[DFT (LDA)] ZrAgAu4 in No. 216, on the lattice of ZrAgCu4: calculated band gap = 0.00 eV
[DFT-r2SCAN] GaMoO2 in P2/c: calculated band gap = 0.00 eV
[DFT-r2SCAN] Tl2AgIrCl6 in No. 164: calculated band gap = 2.10 eV
[HSEsol] Ru8Si in No. 139: calculated band gap = 0.00 eV
[HSE06+D3(BJ)] P4S9 in No. 14, +2% uniaxial strain along [100], other dimensions held: calculated band gap = 3.52 eV
[DFT-HSE06] CrSnSbO6 in No. 163: calculated band gap = 2.87 eV
[r²SCAN+rVV10] Ti4InC2O in P-6m2: calculated band gap = 0.00 eV
[MS2] ZnGa2GeO6 in No. 187, on the lattice of ZnIn2GeO6: calculated band gap = 0.00 eV
[DFT-HSE06] Li4GaRuO6 in C2: calculated band gap = 2.80 eV
[HSEsol] ordered Cd0.5Hg0.5S in No. 122: calculated band gap = 1.09 eV
[DFT-HSE06] Cs6AuH3F2 in No. 12: calculated band gap = 2.86 eV
[DD-r²SCANH with spin-orbit coupling] LaMoO4 in P21/c: calculated band gap = 1.74 eV
[WC] Pt2B in No. 58: calculated band gap = 0.00 eV
[DFT-HSE06] Cu2Cd0.25Mn0.75SiS4 in Pmn21, random alloy: calculated band gap = 2.77 eV
[DFT-HSE06] CsRhF5 in No. 74: calculated band gap = 2.65 eV
[DFT-HSE06] K2BaHg2Se4 in C2/m: calculated band gap = 1.53 eV
[DFT-HSE06] RbLi6NbO6 in R-3m: calculated band gap = 5.33 eV
[DFT-HSE06] SnCu3O4 in No. 7: calculated band gap = 0.00 eV
[M05-2X] Rb2MgIBr3 in Immm: calculated band gap = 7.00 eV
[GW (G0W0 from HSE06)] ordered In0.125Ga0.875Sb in No. 216: calculated band gap = 0.70 eV
[GW (G0W0 from PBEsol)] In2GeF4 in No. 139: calculated band gap = 1.81 eV
[r²SCAN+SOC] V3WRu2(0 1 0) surface in No. 65, 19.1 Å film: calculated band gap = 0.00 eV
[DFT (LDA)] Na3ScO3 in No. 221: calculated band gap = 2.24 eV
[DFT-r2SCAN] Li5In4 in No. 164: calculated band gap = 0.00 eV